Q: What does r2SCAN give for La$_{3}$Zn$_{2}$Si$_{4}$ (C2/m)?
A: The energy above hull is 0.0 meV/atom, the cohesive energy is 4.49 eV/atom, the states at Fermi level is 0.34 per eV per atom, the unenhanced Sommerfeld coefficient is 7.20 mJ/(mol K²) and the density is 5.53 g/cm³.

Task: estimate the r2SCAN result for ScRuSb (Pnma).
Answer: energy above hull 51 meV/atom, cohesive energy 5.05 eV/atom, states at Fermi level 0.21 per eV per atom, unenhanced Sommerfeld coefficient 1.47 mJ/(mol K²), density 7.74 g/cm³ and formation energy with spin-orbit coupling -0.758 eV/atom

Q: What does r2SCAN give for Hf$_{2}$CuAl$_{3}$ (P6$_{3}$/mmc)?
A: The energy above hull is 5 meV/atom, the cohesive energy is 5.06 eV/atom, the states at Fermi level is 0.53 per eV per atom, the unenhanced Sommerfeld coefficient is 7.50 mJ/(mol K²), the density is 8.46 g/cm³ and the formation energy with spin-orbit coupling is -0.497 eV/atom.

Task: estimate the r2SCAN result for spinel magnesium thioindate (MgIn2S4).
Answer: isochoric heat capacity (50 K) 37.8 J/(mol K), isochoric heat capacity (100 K) 91.0 J/(mol K), isochoric heat capacity (200 K) 142.8 J/(mol K), isochoric heat capacity (298 K) 158.9 J/(mol K), isochoric heat capacity (600 K) 170.1 J/(mol K) and isochoric heat capacity (1000 K) 172.9 J/(mol K)

Q: What does r2SCAN+rVV10 give for La$_{2}$NiAs (Cmcm)?
A: The energy above hull is 79 meV/atom, the cohesive energy is 5.07 eV/atom, the states at Fermi level is 0.61 per eV per atom, the unenhanced Sommerfeld coefficient is 5.76 mJ/(mol K²) and the density is 6.28 g/cm³.

Q: What does r2SCAN give for Ca$_{4}$Au$_{3}$Ge (I4/mmm)?
A: The energy above hull is 50 meV/atom, the cohesive energy is 3.59 eV/atom, the states at Fermi level is 0.43 per eV per atom, the unenhanced Sommerfeld coefficient is 8.16 mJ/(mol K²), the density is 7.25 g/cm³ and the formation energy with spin-orbit coupling is -0.775 eV/atom.

Task: estimate the r2SCAN+rVV10 result for Ca$_{3}$YSc$_{3}$Te$_{8}$ (R$\bar{3}$m).
Answer: energy above hull 43 meV/atom, cohesive energy 4.54 eV/atom, states at Fermi level 0.38 per eV per atom, unenhanced Sommerfeld coefficient 13.5 mJ/(mol K²), density 5.07 g/cm³ and formation energy with spin-orbit coupling -1.623 eV/atom

Task: estimate the r2SCAN result for 6H-zinc monoselenide (ZnSe).
Answer: isochoric heat capacity (50 K) 16.4 J/(mol K), isochoric heat capacity (100 K) 33.2 J/(mol K), isochoric heat capacity (200 K) 44.4 J/(mol K), isochoric heat capacity (298 K) 47.4 J/(mol K), isochoric heat capacity (600 K) 49.2 J/(mol K) and isochoric heat capacity (1000 K) 49.6 J/(mol K)
Measurements on ZnSe (sphalerite, F-43m) find a heat capacity of 49 J/(mol K).